Formula  Space group  System  Method  Remark  Result
C12H16AuS8  P1  -  r²SCAN+rVV10  -  bare plasma frequency ωpl 1.14 eV; Fermi-surface rms average of vF 2.14 ×10⁵ m/s; ρλ 84.2 ×10⁻¹⁶ Ω m²; smallest principal plasma frequency 0.61 eV; largest principal plasma frequency 1.55 eV; resistivity–mean free path product along the best axis 50.9 ×10⁻¹⁶ Ω m²
Sc-Rh-Zn compound Sc6RhZn2  Immm  -  r2SCAN meta-GGA  -  unscreened intraband plasma energy 1.64 eV; lowest of the three principal unscreened plasma energies 1.39 eV; energy of the lowest plasmon mode 12.99 eV; −Re(ε)/Im(ε) at a wavelength of 633 nm 0.15; solar energy absorption of an opaque layer 43 %; luminous transmittance T_lum for a 10 nm thin film 27 %
4H-SiC  P63mc  C on Si's site next to interstitial F  HSE06 hybrid DFT  C_Si–F_i can rearrange into a lower defect  magnetic moment (q = -1) 0 μ_B
lead cadmium hydride Pb2CdH6  I4/mmm  -  r2SCAN meta-GGA  -  density of states within about 0.2 eV of the Fermi energy 0.079 states/eV per atom